Formula  Symmetry  Functional  Wavelength at the reflectance minimum [nm]  R_min at the reflectivity dip [%]
NbFe₄Pt  F4̄3m  r²SCAN  400  50
La₄Ir₂Pt  I4̄2d  r²SCAN  590  39
AgAu5Zn4  P4/mmm  r²SCAN  470  63
Sc₂ZrN₃  Immm  r²SCAN  570  1
Nb2Pd9Sb  P4/mmm  r²SCAN  470  56
Sc₂MgRh₄Ga  R3̄m  r²SCAN  550  42
ScTa₃C₄  Cmmm  r²SCAN  580  29
Sc₄CCl₅  C2/m  r²SCAN  670  26
LaRu₂Si₂N  I4/mmm  r²SCAN  570  39
Sr₂Pd₄SnBi₃  P4̄m2  r2SCAN+rVV10  480  27
IrZnGa4  I4/mcm  r²SCAN  520  41
YRhSbO  P4/nmm  r²SCAN  410  34
CaPdGa  P-62m  r²SCAN  410  38
La₂Ni₄RhSb₃  P4̄m2  r²SCAN  560  43
CuAuGa₂Se₄  I4̄2m  r²SCAN  520  26
La₃Ni₂Rh₂Ge₄  Immm  r²SCAN  560  43
Sc₂CuAg₃  P4mm  r²SCAN  720  46
Ca₂InGe₂  P4/mbm  r²SCAN  580  46
Ca₂Cu₂Ag  P4/mbm  r²SCAN  600  67
Y₃Ni₂B₂N₃  I4/mmm  r²SCAN  470  28
Ca₂Au₃Bi  Pmm2  r²SCAN  570  37
MgAu3Zn2  Cmmm  r²SCAN  650  71
Y₂Zn₃Al  Imm2  r²SCAN  470  32
Mg₆Zn₅Ga  Cmmm  r²SCAN  510  70